At the r2SCAN+D3(BJ) level, SnNbHfS6 (P-31c) shows a volume of the unit cell of 396.3 Å³, a number of atoms in the cell of 18 and a volume per atom of 22.02 Å³.
At the r2SCAN meta-GGA level, ZnCuBa2 (R3m) shows a volume of the unit cell (hexagonal axes, 12 atoms) of 455.5 Å³.